r²SCAN run on Nb7O12 (space group R-3) finished: cell volume V (hexagonal axes, Z = 3) = 735.9 Å³, volume per atom = 12.91 Å³
r²SCAN run on IrCo3GeSi3 (space group R3) finished: cell volume V (hexagonal axes) = 279.6 Å³, number of formula units Z = 3
LDA run on NiAu (space group P4/nmm, tetragonal) finished: cell volume V (Z = 2) = 53.24 Å³, volume per atom = 13.31 Å³
vdW-DF run on AlB2N3 (space group C2/m, monoclinic) finished: cell volume V (24 atoms) = 264.4 Å³
r2SCAN+D3(BJ) run on MgZrZn2 (space group Fm-3m, cubic) finished: cell volume V = 273.3 Å³, number of formula units Z = 4
optB86b-vdW run on LaPt (space group Cmcm, orthorhombic) finished: cell volume V (8 atoms) = 199.0 Å³
SevenNet-l3i5 (machine-learned potential) run on marcasite iron ditelluride finished: cell volume V = 127.9 Å³, number of atoms in the cell = 6
PBE run on Ti2TaWRu4 (space group P4/mmm, tetragonal) finished: cell volume V (Z = 1) = 121.0 Å³, volume per atom = 15.13 Å³
PBE run on Bi2O2Te (space group I4/mmm) finished: cell volume V (10 atoms) = 211.9 Å³
MACE-MPA-0 (machine-learned potential) run on ScZn5 (space group P6/mmm, hexagonal) finished: cell volume V = 95.77 Å³, number of atoms in the cell = 6
PBEsol run on ScW2Al4 (space group I4/mmm, tetragonal) finished: cell volume V (14 atoms) = 228.6 Å³
r²SCAN run on K2FeIO6 (space group R-3m, rhombohedral) finished: cell volume V (hexagonal axes) = 799.8 Å³, number of atoms in the cell = 60
r2SCAN+SOC run on Sr2PtH4 (space group I4/mmm, tetragonal) finished: cell volume V = 205.8 Å³, number of atoms in the cell = 14, volume per atom = 14.70 Å³
PBEsol run on ZrPd2In (space group Fm-3m, cubic) finished: cell volume V (16 atoms) = 279.0 Å³
PET-OMat-S (machine-learned potential) run on La5InSe4 (space group I4/m, tetragonal) finished: cell volume V (Z = 2) = 598.4 Å³
PET-MAD-S 1.6 (machine-learned potential) run on ordered Cs0.4Li0.6At (space group C2/m, monoclinic) (remark: doubtful: it relaxed to a cell whose proportions differ from the given one's by over 8%) finished: cell volume V = 887.5 Å³, number of atoms in the cell = 20, volume per atom = 44.38 Å³
PBEsol run on TiNi (space group P4/nmm) finished: cell volume V (Z = 2) = 52.57 Å³
SOGGA11 run on CaMgIn2 (space group Fm-3m) finished: cell volume V (16 atoms) = 442.3 Å³
AM05 run on Pt3CuAl4 (space group Pmmm, orthorhombic) finished: cell volume V (Z = 1) = 111.4 Å³
PET-OMAD-S (machine-learned potential) run on GaAl2 (space group C2/m, monoclinic) finished: cell volume V (12 atoms) = 197.5 Å³
WC run on YAg (space group Pm-3m) finished: cell volume V = 45.62 Å³, number of atoms in the cell = 2
PBEsol run on Zr2NbCN2 (space group Pm, monoclinic) finished: cell volume V (6 atoms) = 75.07 Å³
r2SCAN+rVV10 run on Hf2ZrNiSi4 (space group Pm, monoclinic) finished: cell volume V = 131.0 Å³, number of atoms in the cell = 8
HSE06+D3 run on Bi2Ge2Te5 (space group P-3m1, trigonal) finished: cell volume V = 261.0 Å³, number of formula units Z = 1, volume per atom = 29.00 Å³
r²SCAN run on Ag2AuF (space group R3m) finished: cell volume V (hexagonal axes, Z = 3) = 186.1 Å³
PET-OMat-S (machine-learned potential) run on CuAu2SbSe4 (space group I-4, tetragonal) finished: cell volume V = 420.2 Å³, number of atoms in the cell = 16
r²SCAN run on Cd3Hg3S2Se4 (space group P-3m1, trigonal) finished: cell volume V = 269.2 Å³, number of atoms in the cell = 12, volume per atom = 22.43 Å³
PET-MAD-S 1.6 (machine-learned potential) run on Mg7ScRh2Ag6 (space group I4mm, tetragonal) finished: cell volume V = 552.5 Å³, number of atoms in the cell = 32, volume per atom = 17.27 Å³
PET-OMat-S (machine-learned potential) run on Pb2SnSTe2 (space group P3m1, trigonal) finished: cell volume V (6 atoms) = 190.6 Å³, volume per atom = 31.77 Å³
PET-OMAD-S (machine-learned potential) run on Li2YSbTe4 (space group P2/m, monoclinic) finished: cell volume V (Z = 1) = 219.6 Å³
MACE-MPA-0 (machine-learned potential) run on SbAsTa2O8 (space group P1) finished: cell volume V (Z = 1) = 165.3 Å³, volume per atom = 13.77 Å³
r2SCAN+rVV10 run on CsNa2BO3 (space group Pmmn, orthorhombic) finished: cell volume V (14 atoms) = 197.4 Å³, volume per atom = 14.10 Å³